GW (G0W0 from r2SCAN) predicts that Cs2S3 [Cmc2_1] has a calculated VBM–CBM gap of 3.39 eV.

r2SCAN+U predicts that GdBiV2O8 [I-4m2] has a compression modulus of 129 GPa.

r2SCAN+D3(BJ) gives the (010) surface of Ge3Si [Pmm2] (6.5-Å-thick slab passivated with hydrogen) a surface IP of 4.60 eV.

r2SCAN predicts that CaAg2InF8 [P2/m] has a calculated full band gap of the gapped spin channel of 3.13 eV.

r2SCAN, against HSE06's band edges gives the point defect N_Si in SiO2 [Pm-3m] an EC − ED of 5.53 eV, an acceptor ionisation energy (EA − EV) of 4.19 eV and a deepest defect transition level, from the nearer of the VBM and CBM of 3.19 eV.

HSE06+SOC gives SrCa8Sb6 [R-3] an intrinsic thermopower at 900 K with a scattering rate proportional to the density of states of 605 μV K⁻¹.

r2SCAN+rVV10 gives LiInGaCl5 [C2/c] a Cl 3p orbital occupancy per atom of 5.5 and a DOS-weighted average of E − E_VBM over occupied Cl 3p states of -2.91 eV.

r2SCAN gives La3Au3Ga [C2/m] a gallium electric field gradient (Vzz) of 5.90 ×10²¹ V/m², a Ga-site field-gradient asymmetry parameter of 0.33, a magnitude of the Ga quadrupole coupling constant of 24.4 MHz and a highest pure quadrupole resonance frequency of gallium of 12.4 MHz.

r2SCAN+rVV10 gives tetragonal LaCuOSe (101) grown on hexagonal AlN (10-10) a work of separation per unit area of 1.18 J m-2, a shortest distance across the interface of 1.75 angstrom and an interfacial dipole of -1.34 eV.

r2SCAN with HSE06 band edges predicts that the point defect La_i in La3AlO6 [Cmc2_1] has a zero-phonon line for hole capture in charge state +2 of 4.18 eV, a lattice relaxation energy for hole capture by the +2 charge state of 0.88 eV, an average phonon energy for hole capture in charge state +2 of 52 meV, a lower limit of the Huang-Rhys parameter for hole capture at q = +2 of 16.7, a ΔEb (classical, nonradiative hole capture, q = +2) of 3.12 eV and a PL band maximum ħω_max for radiative capture of a VBM hole in charge state +2 of 3.30 eV.

r2SCAN gives Ca2Pt2ZnSn3 [Cm] an ε1 at 633 nm of -0.04 and an imaginary dielectric function ε2(633 nm) of 19.

HSE06+SOC gives electrons in Li3P7 [P212121] a S (900 K, doping 1e+18 cm⁻³) of -762 μV K⁻¹, a S (900 K, doping 1e+19 cm⁻³) of -563 μV K⁻¹, a S (900 K, doping 1e+20 cm⁻³) of -365 μV K⁻¹ and a S (900 K, doping 1e+21 cm⁻³) of -170 μV K⁻¹.

optPBE-vdW predicts that the point defect Au_Pd (12-fold site) in LaPd8Cu4 [C2/m] (1/16 substitution) has a DOS near EF (about ±0.4 eV) of 0.633 states/eV per atom.

r2SCAN+rVV10 predicts that SrCa2ZnN [P4/mmm] has an absorption cross section per unit volume of a small sphere in water from 400 to 700 nm of 16 μm²/μm³ and an absorption cross section per unit volume of a small sphere in water from 700 to 1350 nm of 12 μm²/μm³.

r2SCAN gives the (111) surface of Y2Ir5B4 [Fmmm] (Ir termination above Y) a work function Φ of 4.14 eV.

r2SCAN and r2SCAN+rVV10 predicts that BaMg5Sb4 [P-3m1] has a static dielectric constant of 21.0.